Simulation summary

Crystal, Space group, Method, Remark, Result
hexagonal ScCu2Ga3, "P6/mmm, No. 191", MS-B86bl, -, unit cell volume 93.50 Å³; number of formula units Z 1; volume per atom 15.58 Å³
Zn3S2Se, P3m1, Stillinger-Weber (force field), -, unit cell volume 249.8 Å³; number of formula units Z 2
Ac2O3, P-3m1, r²SCAN, -, unit cell volume 91.70 Å³; number of atoms in the cell 5
orthorhombic YS2, "Immm, No. 71", revTPSS, -, unit cell volume (Z = 4) 269.4 Å³; volume per atom 22.45 Å³
hexagonal Cu3WSe5, "P63/mmc, No. 194", r2SCAN+rVV10, -, unit cell volume 420.3 Å³; number of formula units Z 2
orthorhombic CoNiSn2, "Pnnm, No. 58", GGA-PBEsol, -, unit cell volume 132.8 Å³; number of atoms in the cell 8; volume per atom 16.59 Å³
tetragonal CoPtSi4, "P4/mmm, No. 123", PET-OMat-S (machine-learned potential), -, unit cell volume (6 atoms) 86.47 Å³; volume per atom 14.41 Å³
monoclinic Ti2ZrN3, "P2/m, No. 10", GGA-PBEsol, -, unit cell volume 122.4 Å³; number of atoms in the cell 12; volume per atom 10.20 Å³
trigonal In2Se, "P-3m1, No. 164", r2SCAN+rVV10, -, unit cell volume 80.19 Å³; number of atoms in the cell 3
tetragonal Ta2VSn, "P42/mmc, No. 131", r²SCAN, -, unit cell volume (8 atoms) 142.0 Å³
tetragonal ZrTa3Si4Te4, "I4mm, No. 107", r2SCAN+D3(BJ), -, unit cell volume (24 atoms) 509.1 Å³; volume per atom 21.21 Å³
Ba3CaPt2O9, C2/c, r²SCAN, -, unit cell volume (60 atoms) 897.6 Å³
tetragonal Cu2SrSnSe4, "I-42m, No. 121", B3PW91, doubtful: it relaxed to a cell whose proportions differ from the given one's by over 8%, unit cell volume 424.9 Å³; number of atoms in the cell 16; volume per atom 26.55 Å³
orthorhombic Ta5Pd, "Cmmm, No. 65", r²SCAN, -, unit cell volume 208.8 Å³; number of formula units Z 2
HfSnS4, Pmc21, rVV10, -, unit cell volume (12 atoms) 281.9 Å³
Cu2HgSI2, Cmc21, HSEsol, -, unit cell volume (24 atoms) 626.2 Å³